orthorhombic Gd(OH)2Cl (space group Pnma) by r2SCAN+rVV10 -> conduction-band density-of-states effective mass 20 m₀, 300 K effective density of conduction-band states N_C 2.3e+21 per cm³, energy separation to the next conduction band of the same spin 0.00 eV, energy offset to the CBM of the other spin channel 0.04 eV, hole effective mass m_h* 1.9 m₀, m_dh* 2.1 m₀
monoclinic C12H18BaN8O10 (space group C2) by r2SCAN+rVV10 -> conduction-band density-of-states effective mass 8.3 m₀, 300 K effective density of conduction-band states N_C 6e+20 per cm³, energy difference between the first and second conduction bands 0.02 eV, hole effective mass m_h* 3.3 m₀, m_dh* 8.5 m₀, effective density of states at the valence band edge at room temperature 6.2e+20 per cm³
rhombohedral Pb2PoI2 (space group R-3m) by r2SCAN+rVV10 -> conduction-band density-of-states effective mass 0.33 m₀, 300 K effective density of conduction-band states N_C 4.8e+18 per cm³, energy difference between the first and second conduction bands 0.77 eV, hole effective mass m_h* 0.67 m₀, m_dh* 0.65 m₀, effective density of states at the valence band edge at room temperature 1.3e+19 per cm³
SrMo2O4(PO4)2 (space group P21/c) by r2SCAN -> conduction-band density-of-states effective mass 11 m₀, 300 K effective density of conduction-band states N_C 8.6e+20 per cm³, energy difference between the first and second conduction bands 0.00 eV, hole effective mass m_h* 14 m₀, m_dh* 8.6 m₀, effective density of states at the valence band edge at room temperature 6.4e+20 per cm³